DFT results

2H-SnS2 (P-3m1, #164), Al on the Sn site (AlSn), growth conditions giving the lowest defect formation energy | r²SCAN+rVV10 with HSE06 band edges | energy of formation for net charge +1 with the electron chemical potential at the VBM 0.79 eV | energy of formation for net charge 0 with the electron chemical potential at the VBM 1.23 eV | energy of formation for net charge -1 with the electron chemical potential at the VBM 1.93 eV
Ca3IrGa3Ge2 (P-62m, #189) | r2SCAN | ⟨V_Bader⟩(Ca) 13.4 Å3 | ⟨V_Bader⟩(Ir) 27.3 Å3 | ⟨V_Bader⟩(Ga) 18.4 Å3 | ⟨V_Bader⟩(Ge) 28.7 Å3
Re3B on AlGaN2(0001) | r2SCAN | specific interface energy γ_i 2.74 J/m²
HgCdTe2 (R3m) | r²SCAN+rVV10 | temperature derivative of thermal pressure in the a direction at 300 K 0.52 MPa/K | temperature derivative of thermal pressure in the b direction at 300 K 0.52 MPa/K | compressive thermal stress along c per unit temperature rise in a fixed cell at 300 K 0.53 MPa/K
Ca3SeO6 (R-3), at 300 K | r2SCAN | lattice thermal conductivity along the a axis within a single 100 nm grain 5.7 W/(m K) | κ_L along b in a single 100 nm grain 5.7 W/(m K) | grain-interior phonon thermal conductivity parallel to c at 100 nm grain size 4.9 W/(m K)
Ca2PdO4 (Pbam), interstitial O | r²SCAN with HSE06 band edges (remark: further charges may be stable) | ZPL for capture of a valence-band hole (initial charge state -1) 1.84 eV | Franck–Condon relaxation energy on hole trapping by the -1 charge state 1.52 eV
SrErCd4 (P6/mmm, #191) | linear response in r²SCAN | EPC constant λ calculated with r2SCAN 0.32
H interstitial at the NiSi0.5Ge0.5(10-1)/Si0.5Ge0.5(111) interface, sheet concentration of 0.94×10¹⁴ atoms/cm² | r2SCAN (remark: the Fermi level reaches a band edge; an idealized interface; this method failed its lab check) | ΔΦ_Bn (doped − undoped) 0.10 eV
SrAgAuAl3 (P6_3/mmc, #194) | HSE12 | average volume per atom 20.1 Å³/atom
K3Tl2AgCl6 (C2/m, #12) | r²SCAN+rVV10 | formation energy from the elements -1.62 eV/atom
CuIn (10-11) surface (P6/mmm, #191), outermost layer a half layer of Cu, subsurface In | r2SCAN | γ_surf 0.96 J/m²
Zr2As2Te (R-3m, #166) | r²SCAN+rVV10 | formation energy from the elements -1.13 eV/atom
SrRhPtGe2 (I-4m2, #119) | r2SCAN | ⟨V_Bader⟩(Sr) 17.7 Å3 | ⟨V_Bader⟩(Rh) 19.5 Å3 | ⟨V_Bader⟩(Pt) 22.6 Å3 | ⟨V_Bader⟩(Ge) 18.3 Å3
YIrCuSi2 (I-4m2, #119) | r2SCAN | unscreened intraband plasma energy 4.61 eV | smallest principal Drude plasma energy ħω_p 4.08 eV | lowest plasmon energy 17.19 eV | Q_LSP (−ε′/ε″) at 633 nm 0.29 | fraction of incident sunlight absorbed by an opaque specimen 41 % | daylight transmission at 10 nm thickness 38 %
Cs2PbSn2Te4 (010) surface (C2/m, #12), 4.4 Å slab | r2SCAN | conduction band minimum below the vacuum level 3.59 eV
cristobalite-type BAsO4 (I-4), +2.4% biaxial strain in the (110) plane, other dimensions held | PBEsol | strain energy E_s 4.793 meV per atom | average in-plane stress (σ_xx + σ_yy)/2 (tensile > 0) 3.169 GPa
rock-salt TbSe (Fm-3m) | r2SCAN | formation energy from the elements -2.04 eV/atom
ZnAlPS (R3m) | r2SCAN | principal component of the electric field gradient at the zinc site -4.10 ×10²¹ V/m² | EFG asymmetry (Zn) 0.00 | Zn quadrupolar coupling constant C_Q (absolute value) 12.1 MHz | highest-frequency Zn NQR line 3.63 MHz | principal component of the electric field gradient at the aluminum site 1.71 ×10²¹ V/m² | EFG asymmetry (Al) 0.00
monoclinic ZrO2 (P2_1/c, #14), complex of N on the O site and N on the O site (NO–NO) | HSE06 (remark: shallow levels aren't counted) | lowest stable q -2 e
Ti3Sb (Pm-3n, #223), (001) in-plane biaxial strain of -2.4%, no out-of-plane cell relaxation | LDA | N(E) within ~0.2 eV of E_F 1.665 states/eV per atom
Mo2NiPt (P2/m, #10), superlattice with a 4 + 4 repeat | PBEsol | formation energy from the elements -0.17 eV/atom
Ti4InC2Te (P-6m2, #187) | r2SCAN | ⟨V_Bader⟩(Ti) 9.9 Å3 | ⟨V_Bader⟩(In) 27.3 Å3 | ⟨V_Bader⟩(C) 14.4 Å3 | ⟨V_Bader⟩(Te) 25.0 Å3
SiO2(001) [P4_12_12]/rhombohedral AlF3(01-12) junction | r²SCAN+rVV10 | shortest nearest-neighbor distance across the interface 1.67 Å | interfacial dipole -0.72 eV
Fe3Al2Si4 (110) surface (Cmcm, #63), without spin polarization | r2SCAN | γ_surf 1.93 J/m²